First-principles data

crystal, space group, method, result
Zr3Ga, Pm-3m, PBEsol, logarithmic mean energy of the phonons that couple 16.0 meV; London penetration depth without defects 58 nm; coherence length without defects 833 nm; product of λ and the phonons' mean square energy 128 meV²
L11 PtAg, -, PBEsol, logarithmic mean energy of the phonons that couple 13.7 meV; product of λ and the phonons' mean square energy 41 meV²
cubic Cu3TiSe4, P-43m, PBEsol, logarithmic mean energy of the phonons that couple 12.6 meV; London penetration depth without defects 103 nm; coherence length without defects 227 nm; product of λ and the phonons' mean square energy 189 meV²
cubic PdSeS, P2_13, PBEsol, logarithmic mean energy of the phonons that couple 14.0 meV; London penetration depth without defects 82 nm; coherence length without defects 23 nm; spread of the superconducting gap over the Fermi surface 21 %; product of λ and the phonons' mean square energy 352 meV²
tetragonal SrTc2P2, I4/mmm, PBEsol, logarithmic mean energy of the phonons that couple 17.1 meV; London penetration depth without defects 58 nm; coherence length without defects 101 nm; spread of the superconducting gap over the Fermi surface 92 %; product of λ and the phonons' mean square energy 388 meV²
Ba5Tl2In3Sn, P-6m2, PBEsol, logarithmic mean energy of the phonons that couple 6.9 meV; London penetration depth without defects 122 nm; coherence length without defects 837 nm; product of λ and the phonons' mean square energy 34 meV²
hexagonal Ca2ZnGa2Si, P-6m2, PBEsol, logarithmic mean energy of the phonons that couple 11.7 meV; product of λ and the phonons' mean square energy 89 meV²
cubic Sr2RhPtH6, Fm-3m, PBEsol, logarithmic mean energy of the phonons that couple 26.2 meV; product of λ and the phonons' mean square energy 2049 meV²